Simulation summary

Formula  Symmetry  Theory  Largest static nonlinear optical coefficient d for parallel polarisations [pm/V]  Static powder d_eff [pm/V]
trigonal RbGa(SeO4)2  P321  r2SCAN, static, by perturbation theory  2.69  1.86